DFT results

compound & symmetry & theory & remark & V/N [A^3/atom] \\
\hline
In5P3S3 & Pmm2 & r2SCAN meta-GGA & - & 27 \\
La3Fe2Si7 & No. 65 & r2SCAN meta-GGA & - & 19 \\
MnNi2Ga3 & No. 123 & MACE-MPA-0 (machine-learned potential) & not the ground state & 13 \\
Pb2CdHgSe4 & No. 121 & GGA-PBEsol & - & 33 \\